* LaMnSbO [P4/nmm]: PBE (remark: not the ground state) unit-cell volume 169.7 Å³, number of formula units Z 2
* tetragonal ZrNbSb [No. 139]: PBEsol unit-cell volume 247.0 Å³, number of formula units Z 4
* tetragonal Ba₂TaNb₄O₉ [No. 123]: r²SCAN unit-cell volume (Z = 1) 213.9 Å³
* Nb4RuAlN2 [P-6m2]: PBEsol unit-cell volume 109.9 Å³, number of atoms in the cell 8
* monoclinic Hg₃BiI₃ [No. 6]: r2SCAN+rVV10 unit-cell volume 273.1 Å³, number of formula units Z 1, volume per atom 39.01 Å³
* monoclinic La₂RhIr [No. 11]: r²SCAN unit-cell volume 189.9 Å³, number of atoms in the cell 8, volume per atom 23.74 Å³
* triclinic K₃CuO₃ [No. 2]: r2SCAN+U unit-cell volume 237.4 Å³, number of formula units Z 2, volume per atom 16.96 Å³
* orthorhombic Fe₃Co₅ [No. 38]: EAM (force field) unit-cell volume 179.5 Å³, number of atoms in the cell 16
* tetragonal HgAu₂O₄ [No. 88]: r2SCAN+rVV10 unit-cell volume 363.7 Å³, number of formula units Z 4, volume per atom 12.99 Å³
* hexagonal Zr₂NbB₆ [No. 191]: r²SCAN unit-cell volume (Z = 1) 89.19 Å³
* orthorhombic GeC [No. 65]: r²SCAN unit-cell volume (Z = 4) 129.6 Å³
* tetragonal Fe₅SiB₂ [No. 140]: r²SCAN unit-cell volume 315.8 Å³, number of formula units Z 4, volume per atom 9.870 Å³
* calcite-type ZnCO₃: PBE+D3(BJ) unit-cell volume (hexagonal axes) 288.9 Å³, number of formula units Z 6, volume per atom 9.629 Å³
* rhombohedral BaPbF₆ [No. 148]: PBEsol unit-cell volume (hexagonal axes, 24 atoms) 360.7 Å³
* tetragonal LaAc₂V₂N₆ [No. 139]: r²SCAN unit-cell volume (22 atoms) 319.4 Å³
* cubic CaTiO₃ [No. 221]: WC unit-cell volume 56.94 Å³, number of atoms in the cell 5